DFT results

Bi2PdLa in No. 11 by r2SCAN+rVV10 => E_f -0.8 eV atom⁻¹
CuAu-I In0.5Al0.5As by perturbation theory (r2SCAN) => electronic dielectric constant supplied to AMSET 9.8
Co8Ir in I4/mmm by r²SCAN => ρ_calc 10.77 g cm⁻³, E_coh per atom 4.98 eV atom⁻¹, density of states at the Fermi level 0.71 per eV per atom
PbLi2GeS3Se in No. 36, Cm ordering, 39% unlike pairs by PET-OMat-S (machine-learned potential) => mean atomic volume 22 A^3/atom
Zn5Pd7La in No. 44 by r²SCAN => avg. Bader charge (La) 1.61 e, avg. Bader charge (Pd) -0.44 e, avg. Bader charge (Zn) 0.29 e
Ga5Ru2La in No. 71 by r²SCAN => mean atoms-in-molecules (AIM) basin volume for La 23.0 Å^3, mean atoms-in-molecules (AIM) basin volume for Ru 20.5 Å^3, mean atoms-in-molecules (AIM) basin volume for Ga 16.5 Å^3
AlRh3Ti2 in No. 164 by r²SCAN => orbital-resolved DOS at E_F for Ti 3d (eV⁻¹ per Ti atom) 1.06, orbital-resolved DOS at E_F for Rh 4d (eV⁻¹ per Rh atom) 0.66, orbital-resolved DOS at E_F for Al 3p (eV⁻¹ per Al atom) 0.26
ordered CdTe0.5S0.5 in No. 115 by r2SCAN+rVV10 => energy above the hull (EAH) 39 meV atom⁻¹, E_coh per atom 2.67 eV atom⁻¹, ρ_calc 5.40 g cm⁻³, ΔE_f with SOC -0.607 eV atom⁻¹
Ir2RuNb in No. 123 by PBEsol => frequency of the lowest Γ-point optical mode (negative values denote imaginary frequencies) 125.9 cm^-1
MoWV in No. 107 by r²SCAN => λ_ep 0.18, relative contribution of the three lowest phonon branches to λ 37 %, superconducting transition temperature 0.00 K, superconducting critical temperature T_c (anisotropic calculation) 0.00 K, Sommerfeld constant γ including the electron-phonon factor (1 + λ) 3.2 mJ/(K² mol of formula units), D(E_F) including both spins 0.38 per eV per atom
Cu3Sn in P63/mmc by r²SCAN => r²SCAN coefficient of thermal expansion along the direction of lowest expansion at room temperature 15.4 ×10⁻⁶ K⁻¹, maximum directional CTE α_max (r2SCAN, 300 K) 21.0 ×10⁻⁶ K⁻¹
Mo3MgO6 in No. 5 by r2SCAN+U => ρ_calc 5.94 g cm⁻³, energy above the convex hull of competing phases 44 meV atom⁻¹
Zr4CsO3N3 in No. 11 by r²SCAN => magnetic moment 0.0 μB/atom
GaZn3Ni3 in No. 166 by SCAN+rVV10 => D(E) averaged from about 0.4 eV below to about 0.4 eV above E_F 0.434 states/eV per atom
SnAg2Rb2Te4 in No. 42 by r2SCAN+SOC => r²SCAN energy gap with spin-orbit interaction 0.68 eV
Ni7AlSb2P2 in I4/mmm by r²SCAN => ρλ product along the least favorable axis 52.8 ×10⁻¹⁶ Ω m²
RuMg2Si2 in No. 12 by r²SCAN => phonon-limited resistivity at room temperature along the most conductive direction (r2SCAN, with any spin-orbit correction) 23.63 micro-ohm cm
Ag2C2N2SeS in No. 6 by PBEsol+D3(BJ) (remark: doubtful: it includes the strain energy of another functional's geometry) => E_f 0.4 eV atom⁻¹
BaPt2S4 in P21/m, at 600 K by r²SCAN => phononic part of the thermal conductivity 1.5 W/(m K), isotopically pure lattice thermal conductivity 1.5 W/(m K), κ_lat (grain size 100 nm) 1.2 W/(m K), thermal diffusivity α (lattice only) 0.82 mm²/s, isochoric volumetric heat capacity 1.78 MJ/(m³ K), C_v-weighted anharmonic phonon linewidth as % of frequency 3.8
CsBaGaCl6 in P312 by PBEsol (remark: doubtful) => hole effective mass m_h* harmonically averaged over directions 3.358 m0
BiScBr6 in C2 by r2SCAN+rVV10 => occupation n_6s per Bi atom 2.0, DOS-weighted average of E − E_VBM over occupied Bi 6s states -9.29 eV, occupation n_6p per Bi atom 2.0, occupation n_3d per Sc atom 1.5, occupation n_4p per Br atom 5.4, DOS-weighted average of E − E_VBM over occupied Br 4p states -1.62 eV
Al2Au4La3 (20-1) surface in No. 12, La-terminated, with Au beneath by r²SCAN => γ_surf 1.1 J m-2
PtPdTi6 in No. 200 by r²SCAN => Weiss constant θ 100 K
ordered HgTe0.8Se0.2 in No. 160 by r2SCAN+rVV10 => reflectivity at 450 nm 32 %, reflectivity at 550 nm 38 %, reflectivity at 633 nm 40 %, reflectivity at 650 nm 40 %